Calculated properties

Q: What does r2SCAN+U and HSE06 give for rhombohedral FeBa3O4 (space group No. 167)?
A: The static dielectric constant is 23.2.

Task: estimate the r²SCAN result for rhombohedral AlGaPdBa (space group No. 160).
Answer: reflectance (450 nm) 31 %, reflectance (550 nm) 48 %, reflectance (633 nm) 51 % and reflectance (650 nm) 51 %

Task: estimate the r²SCAN result for Sc5Co2Zn (space group I4/mcm).
Answer: net magnetic moment 0.00 μB/atom

Task: estimate the r²SCAN result for rhombohedral AgPtPd2 (space group No. 166).
Answer: magnetisation 0.13 T and spin polarisation at Fermi level -16 %

Q: What does BEEF-vdW give for trigonal VZrTe4 (space group No. 164) (superlattice with a 2 + 2 repeat)?
A: The net magnetic moment is 0.22 μB/atom.

Q: What does HSE06 + SOC give for conduction electrons in monoclinic Mg2C3 (space group No. 12)?
A: The highest power factor over relaxation time (300 K) is 11 ×10¹⁰ W/(m K² s), the highest power factor over relaxation time (600 K) is 30 ×10¹⁰ W/(m K² s) and the highest power factor over relaxation time (900 K) is 56 ×10¹⁰ W/(m K² s).

Q: What does HSE give for monoclinic Mn2MgPbCl8 (space group No. 10)?
A: The calculated least direct gap is 4.77 eV and the calculated band gap with spin-orbit coupling is 4.17 eV.

Task: estimate the HSE06 + SOC result for conduction electrons in orthorhombic Ge3Te2Se (space group No. 59).
Answer: Seebeck coefficient at 900 K (doping 1e+19 per cm³) -283 μV/K, Seebeck coefficient at 900 K (doping 1e+20 per cm³) -336 μV/K and Seebeck coefficient at 900 K (doping 1e+21 per cm³) -173 μV/K

Task: estimate the TPSS result for monoclinic SnAl11W4Hf8 (space group No. 12).
Answer: density of states within about 0.4 eV of the Fermi level 0.611 states/eV per atom

Task: estimate the r²SCAN result for Sr2Rh3Zn (space group R-3m).
Answer: width of hyperbolic range 0.00 eV and mean interband ε2 from 800 to 2500 nm 43

Task: estimate the r2SCAN+rVV10 result for rhombohedral SnNa2GeCl6 (space group No. 146).
Answer: calculated least direct gap with spin-orbit coupling 3.72 eV

Q: What does HSE06+D3 give for monoclinic SnGa8Mg7Se12S8 (space group No. 6) (spin polarization neglected)?
A: The density is 4.38 g/cm³.

Q: What does r²SCAN give for CsKAg2O4 (space group C2) (-2% biaxial strain in the (001) plane) (remark: without LO-TO splitting)?
A: The highest zone-center phonon frequency is 595 cm-1.

Task: estimate the r2SCAN with HSE06 band edges result for the point defect Al_Ti in tetragonal SnTiO4 (space group No. 109) (remark: further charges may be stable).
Answer: zero phonon line (electron capture at charge 0) 2.88 eV, relaxation energy (electron capture at charge 0) 1.11 eV, mean phonon energy (electron capture at charge 0) 59 meV, lower bound on the Huang Rhys factor (electron capture at charge 0) 18.7, classical barrier to nonradiative capture (electron capture at charge 0) 0.71 eV and emission peak if radiative (electron capture at charge 0) 1.78 eV

Q: What does HISS+SOC give for orthorhombic Ga4InAlCu2La2 (space group No. 25)?
A: The volume is 19.9 Å³/atom.

Q: What does r2SCAN+rVV10 give for rhombohedral AuGdS2 (space group No. 166)?
A: The hole mass (in the ab plane) is 0.85 m_e and the hole mass (along c) is 0.41 m_e.

Task: estimate the r2SCAN+U result for triclinic Mn3O5 (space group No. 2).
Answer: elastic constant (C45) -2.5 GPa, elastic constant (C46) 7.1 GPa and elastic constant (C56) 12.7 GPa

Q: What does PET-OMat-S (machine-learned potential) give for W4NiGaS8 (space group F-43m)?
A: The bulk modulus is 113 GPa.

Q: What does GGA-PBEsol give for Ga2Ge2O7 (space group C2/m)?
A: The bulk modulus is 156 GPa.

Task: estimate the r2SCAN with independent particles and HSE06's gap result for hexagonal GaYO3 (space group No. 185).
Answer: Abbe number 43.3, spread of the onset of absorption between polarisations 0.14 eV, electronic permittivity by independent particles 3.64, limiting solar efficiency of a film 500 nm thick 0.0 % and absorption coefficient at 589 nm 0.00 per μm

Q: What does HISS give for rhombohedral WNb2B6 (space group No. 166) (in the unit cell of Mo2WB6)?
A: The lowest optical phonon at the zone centre (negative if imaginary) is 111.4 cm⁻¹.

Q: What does r2SCAN+U give for rhombohedral Pd3Ni2O8 (space group No. 166)?
A: The net magnetic moment is 0.00 μB/atom.

Q: What does r2SCAN+rVV10 give for hemimorphite (Zn4Si2O7(OH)2·H2O)?
A: The density is 3.52 g/cm³, the energy above competing phases is 18 meV/atom and the cohesive energy is 4.59 eV/atom.
Experimentally, it has a density of 3.45 g/cm³ (hemimorphite, specific gravity).

Task: estimate the r2SCAN+rVV10 result for a-Ge32S68 (at.%) (remark: a learned potential made the glass; its conductivities tend to be high).
Answer: Cahill-Pohl minimum thermal conductivity at 300 K 0.31 W/(m K), Cahill-Pohl minimum thermal conductivity at high temperature 0.32 W/(m K), longitudinal speed of sound 2.51 km/s and transverse speed of sound 1.41 km/s

Q: What does r2SCAN+rVV10 give for C11H8N4O7 (space group P-1)?
A: The energy above hull is 529 meV/atom, the cohesive energy is 4.90 eV/atom and the density is 1.72 g/cm³.

Task: estimate the r²SCAN result for a (001)-oriented surface of monoclinic Fe11Mo6C5 (space group No. 12).
Answer: surface energy 2.48 J/m2

Task: estimate the r²SCAN result for cubic AlPdCoSc (space group No. 216).
Answer: plasma frequency 4.02 eV, rms Fermi velocity 5.15 ×10⁵ m/s and resistivity times mean free path 16.7 ×10⁻¹⁶ Ω m²

Q: What does HSE give for tetragonal SnZnRu4Ta2 (space group No. 123)?
A: The calculated least direct gap is 0.33 eV, the density is 13.11 g/cm³ and the energy above competing phases is -128 meV/atom.

Q: What does r²SCAN give for WFeAl (space group I4mm)?
A: The mean Bader charge (W) is -0.56 e, the mean Bader charge (Fe) is -0.93 e and the mean Bader charge (Al) is 1.49 e.

Q: What does r²SCAN give for tetragonal MgCa3S4 (space group No. 123)?
A: The hole mass (in the ab plane) is 0.89 m_e and the hole mass (along c) is 1.2 m_e.

Task: estimate the optB88-vdW result for monoclinic CaOF (space group No. 12).
Answer: mean electron effective mass 1.58 m_e

Q: What does r2SCAN+rVV10 give for monolayer HfSe2 on RuAl(110)?
A: The unrelaxed work of separation is 1.11 J/m², the spacing is 2.45 Å, the work function of the contact is 4.86 eV and the change of vacuum level on adding the sheet is 0.00323 eV.